DFT results

When Ga$_{2}$Sn in I4/mmm is calculated with r²SCAN, the formation energy relative to the convex hull is 199 meV per atom, the atomisation energy per atom is 2.78 eV per atom, the density of states at the Fermi level is 0.39 per eV per atom, the bare Sommerfeld coefficient is 2.79 mJ/(mol K²), the mass density is 6.75 g/cm3 and the formation enthalpy with spin-orbit coupling is 0.201 eV per atom.

We ran r²SCAN on LaPd$_{6}$Ga$_{4}$ in P$\bar{6}$m2 and found that its formation energy relative to the convex hull is 0.0 meV per atom, its atomisation energy per atom is 4.42 eV per atom, its density of states at the Fermi level is 0.45 per eV per atom, its bare Sommerfeld coefficient is 11.8 mJ/(mol K²) and its mass density is 9.56 g/cm3.

When Ag$_{4}$Ge$_{2}$Te$_{5}$ in R$\bar{3}$m is calculated with r2SCAN+rVV10, the formation energy relative to the convex hull is 89 meV per atom, the atomisation energy per atom is 3.01 eV per atom, the density of states at the Fermi level is 0.43 per eV per atom, the bare Sommerfeld coefficient is 11.2 mJ/(mol K²), the mass density is 6.80 g/cm3 and the formation enthalpy with spin-orbit coupling is 0.022 eV per atom.

When SrCa8Rh2 in C2/m is calculated with r²SCAN, the formation energy relative to the convex hull is 96 meV per atom, the atomisation energy per atom is 2.80 eV per atom, the density of states at the Fermi level is 0.72 per eV per atom, the bare Sommerfeld coefficient is 18.7 mJ/(mol K²) and the mass density is 2.53 g/cm3.

We ran r²SCAN on NiRu$_{3}$P$_{4}$ in Pm and found that its formation energy relative to the convex hull is 50 meV per atom, its atomisation energy per atom is 5.22 eV per atom, its density of states at the Fermi level is 0.27 per eV per atom, its bare Sommerfeld coefficient is 5.12 mJ/(mol K²) and its mass density is 7.59 g/cm3.

We ran r²SCAN on CaIrP in I4$_{1}$md and found that its formation energy relative to the convex hull is 62 meV per atom, its atomisation energy per atom is 5.27 eV per atom, its density of states at the Fermi level is 0.45 per eV per atom, its bare Sommerfeld coefficient is 3.18 mJ/(mol K²), its mass density is 7.62 g/cm3 and its formation enthalpy with spin-orbit coupling is -1.056 eV per atom.

When LaNiPtAl2 in P4/nmm is calculated with r²SCAN, the formation energy relative to the convex hull is 59 meV per atom, the atomisation energy per atom is 5.18 eV per atom, the density of states at the Fermi level is 0.71 per eV per atom, the bare Sommerfeld coefficient is 8.40 mJ/(mol K²), the mass density is 7.97 g/cm3 and the formation enthalpy with spin-orbit coupling is -0.886 eV per atom.

When PdPt$_{4}$Au$_{2}$ in Cmmm is calculated with r²SCAN, the formation energy relative to the convex hull is 67 meV per atom, the atomisation energy per atom is 4.79 eV per atom, the density of states at the Fermi level is 1.15 per eV per atom, the bare Sommerfeld coefficient is 18.97 mJ/(mol K²), the mass density is 18.93 g/cm3 and the formation enthalpy with spin-orbit coupling is 0.015 eV per atom.

When Ru2Br5Cl in Amm2 is calculated with r2SCAN+rVV10, the formation energy relative to the convex hull is 3 meV per atom, the atomisation energy per atom is 3.24 eV per atom, the density of states at the Fermi level is 0.23 per eV per atom, the bare Sommerfeld coefficient is 4.40 mJ/(mol K²) and the mass density is 5.13 g/cm3.

When Sc$_{10}$RuPd$_{3}$ in P6$_{3}$/mmc is calculated with r²SCAN, the formation energy relative to the convex hull is 5 meV per atom, the atomisation energy per atom is 4.74 eV per atom, the density of states at the Fermi level is 1.13 per eV per atom, the bare Sommerfeld coefficient is 37.2 mJ/(mol K²) and the mass density is 5.02 g/cm3.

When Ag$_{2}$CuSiSe$_{4}$ in I$\bar{4}$ is calculated with r²SCAN, the formation energy relative to the convex hull is 24 meV per atom, the atomisation energy per atom is 3.35 eV per atom, the density of states at the Fermi level is 0.98 per eV per atom, the bare Sommerfeld coefficient is 18.40 mJ/(mol K²) and the mass density is 5.54 g/cm3.

When Sc$_{2}$TaMn$_{5}$B$_{2}$ in P4/mbm is calculated with r²SCAN, the formation energy relative to the convex hull is 132 meV per atom, the atomisation energy per atom is 4.71 eV per atom, the density of states at the Fermi level is 0.46 per eV per atom, the bare Sommerfeld coefficient is 10.9 mJ/(mol K²), the mass density is 7.22 g/cm3 and the formation enthalpy with spin-orbit coupling is -0.257 eV per atom.